- rutile-type O2W: r2SCAN volume of the conventional unit cell (6 atoms) 66.55 Å³, volume per atom 11.09 Å³
- AsNbPTa (space group Imm2): PET-OMat-S (machine-learned potential) volume of the conventional unit cell 134.9 Å³, number of atoms in the cell 8, volume per atom 16.87 Å³
- Al3InP3Sb (space group P3m1): r2SCAN volume of the conventional unit cell 191.1 Å³, number of formula units Z 1
- AsTi (space group Fm-3m): LDA volume of the conventional unit cell 131.2 Å³, number of formula units Z 4
- AsGe5La2PdPt (space group P4mm): r2SCAN volume of the conventional unit cell 204.3 Å³, number of atoms in the cell 10
- CoNiRh8 (space group P2/m): r2SCAN (remark: doubtful) volume of the conventional unit cell (Z = 1) 132.5 Å³, volume per atom 13.25 Å³
- GeSiO4 (space group R-3m): MACE-MPA-0 (machine-learned potential) volume of the conventional unit cell (hexagonal axes) 690.2 Å³, number of atoms in the cell 36
- AgAl5BaNi (space group Imm2): PET-OMat-S (machine-learned potential) volume of the conventional unit cell 315.7 Å³, number of atoms in the cell 16